compound  space group  theory  density [g/cm³]  energy above competing phases [meV/atom]  cohesive energy [eV/atom]
Mg2ScAsSe2  P3m1, trigonal  r²SCAN+rVV10  4.40  65  4.17